Compound, Space group, Functional, Result
ZnMoO4, C2/c, rVV10, unit cell volume 295.6 Å³; number of formula units Z 4; volume per atom 12.32 Å³
Al1 P1 S1 Se3, P1, r2SCAN, volume of the unit cell (Z = 1) 155.0 Å³
HgH2, Cmc21, r²SCAN+D4, conventional cell volume 195.0 Å³; number of formula units Z 4
Ge1 Si4, Imma, PET-OMAD-S (machine-learned potential), cell volume 410.2 Å³; number of formula units Z 4
Bi2 Co1 Rh1 Zr2, I-42d, PBE, conventional cell volume (Z = 4) 509.5 Å³
Al8 V1, I4/mmm, r2SCAN, cell volume (Z = 2) 282.1 Å³; volume per atom 15.67 Å³
Ba1 Bi2 Mn2, P-3m1, r²SCAN+rVV10, conventional cell volume (5 atoms) 158.1 Å³
Ni2GaSi, P21/m, PBEsol, cell volume 98.80 Å³; number of formula units Z 2